* tetragonal AgMg2GaS4 [I-42m], Ag vacancy defect (Vac(Ag)), at the chemical potential limit most favorable to the defect: r2SCAN with HSE06 band edges (remark: further charges may be stable) formation energy in the +1 charge state with the Fermi level at the valence band maximum 1.56 eV, formation energy in the 0 charge state with the Fermi level at the valence band maximum 1.43 eV, formation energy in the -1 charge state with the Fermi level at the valence band maximum 2.00 eV
* monoclinic AgCuGeSe3 [Cc], H in an interstitial position (H(i)), at the chemical potential limit most favorable to the defect: r2SCAN with HSE06 band edges (remark: further charges may be stable) formation energy in the +1 charge state with the Fermi level at the valence band maximum 0.92 eV, formation energy in the -1 charge state with the Fermi level at the valence band maximum 2.40 eV
* InAlN2 [I-42d], Ni on In's site, in equilibrium with the phases into which the crystal would decompose: r2SCAN with HSE06 band edges formation energy in the +3 charge state with the Fermi level at the valence band maximum 2.50 eV, formation energy in the +2 charge state with the Fermi level at the valence band maximum 2.19 eV, formation energy in the +1 charge state with the Fermi level at the valence band maximum 2.21 eV, formation energy in the 0 charge state with the Fermi level at the valence band maximum 2.75 eV, formation energy in the -1 charge state with the Fermi level at the valence band maximum 4.78 eV
* 3R-tungsten disulfide, W-site Ta (Ta(W)), at the chemical potential limit most favorable to the defect: r2SCAN+rVV10 with HSE06 band edges formation energy in the 0 charge state with the Fermi level at the valence band maximum 0.02 eV, formation energy in the -1 charge state with the Fermi level at the valence band maximum 0.11 eV
* orthorhombic CuHgSeBr [Pmma], Cu-on-Hg antisite (Cu(Hg)), Wyckoff 2f, x = 0.25, y = 0.5, z = 0.72, chemical potentials from the competing phases the host would decompose into: r2SCAN+rVV10 with HSE06 band edges formation energy in the +1 charge state with the Fermi level at the valence band maximum 1.24 eV, formation energy in the 0 charge state with the Fermi level at the valence band maximum 0.29 eV, formation energy in the -1 charge state with the Fermi level at the valence band maximum 1.19 eV, formation energy in the -2 charge state with the Fermi level at the valence band maximum 3.31 eV, formation energy in the -3 charge state with the Fermi level at the valence band maximum 4.83 eV
* Ag2HgGeS4 [Pc], Al on Ge's site, in the growth that favours it most: r2SCAN with HSE06 band edges formation energy in the +1 charge state with the Fermi level at the valence band maximum 1.22 eV, formation energy in the 0 charge state with the Fermi level at the valence band maximum 1.13 eV, formation energy in the -1 charge state with the Fermi level at the valence band maximum 1.19 eV
* monoclinic LaY7O12 [C2/c], Y-site Zr (Zr(Y)), 4b lattice site, (x, y, z) = (0, 0.5, 0), growth limit where this defect forms most easily: r2SCAN with HSE06 band edges (remark: further charges may be stable) formation energy in the +1 charge state with the Fermi level at the valence band maximum -4.00 eV, formation energy in the -1 charge state with the Fermi level at the valence band maximum 6.28 eV
* cubic hafnium disulfide (HfS2) [Fd-3m], Hf-site Eu (Eu(Hf)), at the chemical potential limit most favorable to the defect: r2SCAN with HSE06 band edges (remark: further charges may be stable) formation energy in the 0 charge state with the Fermi level at the valence band maximum 1.87 eV, formation energy in the -1 charge state with the Fermi level at the valence band maximum 2.25 eV, formation energy in the -2 charge state with the Fermi level at the valence band maximum 3.55 eV
* monoclinic Ba2LaAg5S6 [C2/m], La-site Zr (Zr(La)), at the chemical potential limit most favorable to the defect: r2SCAN with HSE06 band edges (remark: further charges may be stable) formation energy in the +1 charge state with the Fermi level at the valence band maximum -0.39 eV, formation energy in the 0 charge state with the Fermi level at the valence band maximum 1.23 eV
* rhombohedral antimony telluride, Sb self-interstitial (Sb(i)), at the chemical potential limit most favorable to the defect: r2SCAN+rVV10 with HSE06 band edges formation energy in the +3 charge state with the Fermi level at the valence band maximum 1.29 eV, formation energy in the +1 charge state with the Fermi level at the valence band maximum 2.05 eV, formation energy in the 0 charge state with the Fermi level at the valence band maximum 2.10 eV, formation energy in the -1 charge state with the Fermi level at the valence band maximum 2.15 eV
* orthorhombic ordered Mg0.5Zn0.5O [Pmc2_1], H in an interstitial position (H(i)), at the chemical potential limit most favorable to the defect: r2SCAN with HSE06 band edges formation energy in the -1 charge state with the Fermi level at the valence band maximum 6.10 eV
* Ba2Cu2Cd2S5 [C2/m], N on S's site, site 4i at 0.13 0 0.44, in the growth that favours it most: r2SCAN with HSE06 band edges formation energy in the +1 charge state with the Fermi level at the valence band maximum 3.35 eV, formation energy in the 0 charge state with the Fermi level at the valence band maximum 3.66 eV, formation energy in the -1 charge state with the Fermi level at the valence band maximum 4.36 eV
* monoclinic Sr5Ga6O14 [P2_1/c], H in an interstitial position (H(i)), at the chemical potential limit most favorable to the defect: r2SCAN with HSE06 band edges formation energy in the +1 charge state with the Fermi level at the valence band maximum -1.77 eV, formation energy in the -1 charge state with the Fermi level at the valence band maximum 5.50 eV
* rhombohedral Y6TeO12 [R-3], O-site N (N(O)), 18f (0.04, 0.18, 0.89), growth conditions giving the lowest defect formation energy: r2SCAN with HSE06 band edges formation energy in the +1 charge state with the Fermi level at the valence band maximum 2.67 eV, formation energy in the 0 charge state with the Fermi level at the valence band maximum 3.77 eV, formation energy in the -1 charge state with the Fermi level at the valence band maximum 5.82 eV
* monoclinic Hf3O3N2 [Cm], H in an interstitial position (H(i)), at the chemical potential limit most favorable to the defect: r2SCAN with HSE06 band edges (remark: further charges may be stable) formation energy in the +1 charge state with the Fermi level at the valence band maximum -1.27 eV, formation energy in the -1 charge state with the Fermi level at the valence band maximum 4.16 eV
* tetragonal tribarium silicate (Ba3SiO5) [I4/mcm], Ba vacancy defect (Vac(Ba)), Wyck. 8h, x/a = 0.18, y/b = 0.68, z/c = 0, allowed chemical potentials that minimize the defect's E_f: r2SCAN with HSE06 band edges (remark: further charges may be stable) formation energy in the -1 charge state with the Fermi level at the valence band maximum 3.08 eV, formation energy in the -2 charge state with the Fermi level at the valence band maximum 4.28 eV
* orthorhombic lithium orthogermanate (Li4GeO4) [Cmcm], O self-interstitial (O(i)), at the chemical potential limit most favorable to the defect: r2SCAN with HSE06 band edges (remark: further charges may be stable) formation energy in the +1 charge state with the Fermi level at the valence band maximum 1.66 eV, formation energy in the 0 charge state with the Fermi level at the valence band maximum 2.79 eV, formation energy in the -1 charge state with the Fermi level at the valence band maximum 6.59 eV, formation energy in the -2 charge state with the Fermi level at the valence band maximum 10.22 eV
* Cu2ZnSnS4 [I-42m], Sn on Zn's site, in the growth that favours it most: r2SCAN with HSE06 band edges (remark: further charges may be stable) formation energy in the +2 charge state with the Fermi level at the valence band maximum 0.06 eV, formation energy in the +1 charge state with the Fermi level at the valence band maximum 0.60 eV, formation energy in the 0 charge state with the Fermi level at the valence band maximum 1.40 eV
* orthorhombic Sr2ZnO3 [Pnma], Zn-site Li (Li(Zn)), at the chemical potential limit most favorable to the defect: r2SCAN with HSE06 band edges formation energy in the +1 charge state with the Fermi level at the valence band maximum 0.90 eV, formation energy in the 0 charge state with the Fermi level at the valence band maximum 0.94 eV, formation energy in the -1 charge state with the Fermi level at the valence band maximum 1.93 eV
* Cu4SnP10 [R3m], Se on P's site, site 9b at 0.16 0.84 0.83, in the growth that favours it most: r2SCAN with HSE06 band edges formation energy in the +1 charge state with the Fermi level at the valence band maximum 0.24 eV, formation energy in the 0 charge state with the Fermi level at the valence band maximum 1.27 eV
* monoclinic BaCa5Te6 [C2/m], Te-site I (I(Te)), Wyckoff position 8j (0.24, 0.33, 0.74), chemical potential limit giving the lowest defect formation energy: r2SCAN+rVV10 with HSE06 band edges (remark: further charges may be stable) formation energy in the +1 charge state with the Fermi level at the valence band maximum -1.90 eV, formation energy in the 0 charge state with the Fermi level at the valence band maximum 0.32 eV
* double perovskite Sr2YSbO6, Sr-site La (La(Sr)), at the chemical potential limit most favorable to the defect: r2SCAN with HSE06 band edges formation energy in the +1 charge state with the Fermi level at the valence band maximum -3.13 eV, formation energy in the -1 charge state with the Fermi level at the valence band maximum 6.68 eV
* 2H-CuScO2 [P63/mmc], interstitial H, in the growth that favours it most: r2SCAN with HSE06 band edges formation energy in the +1 charge state with the Fermi level at the valence band maximum 0.43 eV, formation energy in the 0 charge state with the Fermi level at the valence band maximum 1.67 eV, formation energy in the -1 charge state with the Fermi level at the valence band maximum 3.75 eV
* triclinic LiGeSe2 [P-1], Se vacancy defect (Vac(Se)), Wyckoff position 2i (0.24, 0.02, 0.75), at the chemical potential limit that most favours the defect: r2SCAN with HSE06 band edges (remark: further charges may be stable) formation energy in the 0 charge state with the Fermi level at the valence band maximum 0.42 eV, formation energy in the -2 charge state with the Fermi level at the valence band maximum 4.56 eV
* monoclinic Lu2O2(O2) [C2/m], Lu vacancy defect (Vac(Lu)), atomic chemical potentials pinned by the products of host decomposition: r2SCAN with HSE06 band edges (remark: further charges may be stable) formation energy in the -2 charge state with the Fermi level at the valence band maximum 6.74 eV, formation energy in the -3 charge state with the Fermi level at the valence band maximum 9.09 eV
* monoclinic ordered AgGaSe1.5S0.5 [C2], Se vacancy defect (Vac(Se)), 4c position, (x, y, z) = (0.24, 0.24, 0.27), growth chemical potentials minimizing the defect's E_form: r2SCAN with HSE06 band edges formation energy in the +2 charge state with the Fermi level at the valence band maximum 0.55 eV, formation energy in the +1 charge state with the Fermi level at the valence band maximum 1.81 eV, formation energy in the 0 charge state with the Fermi level at the valence band maximum 1.63 eV, formation energy in the -1 charge state with the Fermi level at the valence band maximum 2.94 eV, formation energy in the -2 charge state with the Fermi level at the valence band maximum 4.60 eV
* Ti2FePtSb2 [I-42d], O on Sb's site, in the growth that favours it most: r2SCAN with HSE06 band edges formation energy in the +1 charge state with the Fermi level at the valence band maximum 4.53 eV, formation energy in the 0 charge state with the Fermi level at the valence band maximum 5.25 eV, formation energy in the -1 charge state with the Fermi level at the valence band maximum 6.11 eV, formation energy in the -3 charge state with the Fermi level at the valence band maximum 7.73 eV
* PbSe2 [Pa-3], Cl on Se's site, in the growth that favours it most: r2SCAN+rVV10 with HSE06 band edges formation energy in the -1 charge state with the Fermi level at the valence band maximum 0.07 eV
* Mg2GaPN4 [Pmn21], N on Ga's site, in the growth that favours it most: r2SCAN with HSE06 band edges formation energy in the +2 charge state with the Fermi level at the valence band maximum 5.90 eV, formation energy in the +1 charge state with the Fermi level at the valence band maximum 6.67 eV, formation energy in the 0 charge state with the Fermi level at the valence band maximum 7.59 eV, formation energy in the -1 charge state with the Fermi level at the valence band maximum 9.73 eV, formation energy in the -2 charge state with the Fermi level at the valence band maximum 12.93 eV
* CaMg2Bi2 [P-3m1], Ca on Mg's site, in the growth that favours it most: r2SCAN+rVV10 with HSE06 band edges formation energy in the 0 charge state with the Fermi level at the valence band maximum 0.43 eV
* hexagonal Sr3GaN3 [P6_3/m], N-site O (O(N)), at the chemical potential limit most favorable to the defect: r2SCAN with HSE06 band edges (remark: further charges may be stable) formation energy in the 0 charge state with the Fermi level at the valence band maximum 0.72 eV
* monoclinic Rb4ThMo4O16 [C2/c], O vacancy defect (Vac(O)), 8f (0.18, 0.29, 0.08), growth conditions giving the lowest defect formation energy: r2SCAN with HSE06 band edges (remark: further charges may be stable) formation energy in the +2 charge state with the Fermi level at the valence band maximum -4.54 eV, formation energy in the +1 charge state with the Fermi level at the valence band maximum -1.43 eV, formation energy in the 0 charge state with the Fermi level at the valence band maximum 2.70 eV